DFT results

Calculations on kotulskite (PdTe) (P63/mmc) with DFT-PBEsol yield a unit cell volume (4 atoms) of 84.09 Å³ and a volume per atom of 21.02 Å³. Calculations on ZnCd<sub>3</sub>S<sub>2</sub>Se<sub>2</sub> (P3m1) with DFT-PBEsol yield a unit cell volume of 200.2 Å³ and a number of formula units Z of 1. Calculations on ZrRuNiMg (F-43m) with MACE-MPA-0 (machine-learned potential) yield a unit cell volume (Z = 4) of 253.6 Å³ and a volume per atom of 15.85 Å³. With WC, we obtain for silver copper indium selenide (AgCuIn<sub>2</sub>Se<sub>4</sub>) (I-42m) a unit cell volume (Z = 2) of 410.4 Å³.